First-principles data

PET-MAD-S 1.6+D3(BJ) (machine-learned potential) gives Ca4Au2AsP in P2/m a unit cell volume of 212.2 Å³ and a number of formula units Z of 1.
vdW-DF-C09 predicts that orthorhombic BaCuZn2 in Cmcm, orthorhombic has a unit cell volume (Z = 4) of 338.5 Å³.
r²SCAN gives monoclinic Al2SiO2N2 in Pm, monoclinic a unit cell volume of 152.7 Å³, a number of atoms in the cell of 14 and a volume per atom of 10.91 Å³.
rev-vdW-DF2 gives 1T-NbTe2 a unit cell volume (Z = 1) of 79.47 Å³ and a volume per atom of 26.49 Å³.
HSE gives NiV2Te4 in C2/m a unit cell volume (14 atoms) of 290.0 Å³.
HSE12 predicts that cubic Au2As in Fm-3m, cubic has a unit cell volume (12 atoms) of 239.4 Å³.
r²SCAN predicts that tetragonal ZrV2 in I41/amd, tetragonal has a unit cell volume (Z = 4) of 207.6 Å³.
HSE predicts that monoclinic Zn5In2Te8 in C2, monoclinic has a unit cell volume of 946.5 Å³ and a number of formula units Z of 2.
GGA-PBE predicts that body-centered tetragonal In has a unit cell volume of 54.94 Å³ and a number of atoms in the cell of 2.
r²SCAN predicts that Pt4Ge3As2Se3 in R3 has a unit cell volume (hexagonal axes) of 663.5 Å³ and a number of formula units Z of 3.
r²SCAN predicts that half-Heusler TiPdGe has a unit cell volume of 207.1 Å³ and a number of atoms in the cell of 12.
N12 predicts that tetragonal Ga2AlAs3 in I-4m2, tetragonal has a unit cell volume of 269.4 Å³, a number of atoms in the cell of 12 and a volume per atom of 22.45 Å³.
HSE gives Ti2Fe2Rh2InAl in P-4m2 a unit cell volume of 109.6 Å³ and a number of atoms in the cell of 8.
LDA gives HfZr2S3Se3 in P3m1 a unit cell volume of 199.0 Å³ and a number of formula units Z of 1.
PBE+U gives tetragonal CaNi2B2O6 in I-42m, tetragonal a unit cell volume of 533.3 Å³, a number of atoms in the cell of 44 and a volume per atom of 12.12 Å³.
GGA-PBEsol predicts that orthorhombic Sc2Ni2Zn in Immm, orthorhombic has a unit cell volume (Z = 2) of 153.2 Å³.